C2H7NO2S in P21/c
functional: r2SCAN+rVV10 shifted to the HSE06 gap
E_onset (direct absorption, α = 1/μm): 8.05 eV
theoretical offset of the absorption onset above the band gap: 0.73 eV
E_onset (direct absorption, α = 10/μm): 8.61 eV
α_direct at λ = 589 nm: 0.00 per μm
ideal solar cell efficiency for a 0.5 μm thick absorber with direct absorption only: 0.0 %

Na2CdNiF6 in P21/c
functional: r2SCAN+U shifted to the HSE06 gap
E_onset (direct absorption, α = 1/μm): 6.40 eV
theoretical offset of the absorption onset above the band gap: 1.11 eV
E_onset (direct absorption, α = 10/μm): 7.34 eV
α_direct at λ = 589 nm: 0.00 per μm
ideal solar cell efficiency for a 0.5 μm thick absorber with direct absorption only: 0.0 %

Mg2ZnO3 in Cc
functional: r2SCAN shifted to the HSE06 gap
E_onset (direct absorption, α = 1/μm): 4.20 eV
theoretical offset of the absorption onset above the band gap: 0.05 eV
E_onset (direct absorption, α = 10/μm): 4.83 eV
α_direct at λ = 589 nm: 0.00 per μm
ideal solar cell efficiency for a 0.5 μm thick absorber with direct absorption only: 0.0 %

Na3SbO(PO4)2 in P212121
functional: r2SCAN shifted to the HSE06 gap
E_onset (direct absorption, α = 1/μm): 5.08 eV
theoretical offset of the absorption onset above the band gap: 0.27 eV
E_onset (direct absorption, α = 10/μm): 6.41 eV
α_direct at λ = 589 nm: 0.00 per μm
ideal solar cell efficiency for a 0.5 μm thick absorber with direct absorption only: 0.0 %

BaTi5O11 in P21/c
functional: r2SCAN shifted to the HSE06 gap
E_onset (direct absorption, α = 1/μm): 4.51 eV
theoretical offset of the absorption onset above the band gap: 0.22 eV
E_onset (direct absorption, α = 10/μm): 4.66 eV
α_direct at λ = 589 nm: 0.00 per μm
ideal solar cell efficiency for a 0.5 μm thick absorber with direct absorption only: 0.0 %

Cs2Tl2CaCl6 in C2/m
functional: r2SCAN+rVV10 shifted to the HSE06 gap
E_onset (direct absorption, α = 1/μm): 5.06 eV
theoretical offset of the absorption onset above the band gap: 0.25 eV
E_onset (direct absorption, α = 10/μm): 5.45 eV
α_direct at λ = 589 nm: 0.00 per μm
ideal solar cell efficiency for a 0.5 μm thick absorber with direct absorption only: 0.0 %

Ba5Fe3F19 in I4/m
functional: r2SCAN+U shifted to the HSE06 gap
E_onset (direct absorption, α = 1/μm): 5.64 eV
theoretical offset of the absorption onset above the band gap: 0.92 eV
E_onset (direct absorption, α = 10/μm): 6.62 eV
α_direct at λ = 589 nm: 0.00 per μm
ideal solar cell efficiency for a 0.5 μm thick absorber with direct absorption only: 0.0 %

Cs2AgTaS4 in Fddd
functional: r2SCAN+rVV10 shifted to the HSE06 gap
E_onset (direct absorption, α = 1/μm): 3.65 eV
theoretical offset of the absorption onset above the band gap: 0.16 eV
E_onset (direct absorption, α = 10/μm): 3.89 eV
α_direct at λ = 589 nm: 0.00 per μm
ideal solar cell efficiency for a 0.5 μm thick absorber with direct absorption only: 0.7 %

Cs2Fe2P3O8F7 in Aea2
functional: r2SCAN+U shifted to the HSE06 gap
E_onset (direct absorption, α = 1/μm): 4.21 eV
theoretical offset of the absorption onset above the band gap: 0.00 eV
E_onset (direct absorption, α = 10/μm): 4.35 eV
α_direct at λ = 589 nm: 0.00 per μm
ideal solar cell efficiency for a 0.5 μm thick absorber with direct absorption only: 0.0 %

C6H18Cl2N6Pt in P21/c
functional: r2SCAN+rVV10 shifted to the HSE06 gap
E_onset (direct absorption, α = 1/μm): 4.34 eV
theoretical offset of the absorption onset above the band gap: 0.06 eV
E_onset (direct absorption, α = 10/μm): 5.87 eV
α_direct at λ = 589 nm: 0.00 per μm
ideal solar cell efficiency for a 0.5 μm thick absorber with direct absorption only: 0.0 %

SrZrO2S in P4mm
functional: r2SCAN shifted to the HSE06 gap
E_onset (direct absorption, α = 1/μm): 5.27 eV
theoretical offset of the absorption onset above the band gap: 1.11 eV
E_onset (direct absorption, α = 10/μm): 5.36 eV
α_direct at λ = 589 nm: 0.00 per μm
ideal solar cell efficiency for a 0.5 μm thick absorber with direct absorption only: 0.0 %

BaCdB2O5 in C2
functional: r2SCAN shifted to the HSE06 gap
E_onset (direct absorption, α = 1/μm): 4.98 eV
theoretical offset of the absorption onset above the band gap: 0.44 eV
E_onset (direct absorption, α = 10/μm): 6.47 eV
α_direct at λ = 589 nm: 0.00 per μm
ideal solar cell efficiency for a 0.5 μm thick absorber with direct absorption only: 0.0 %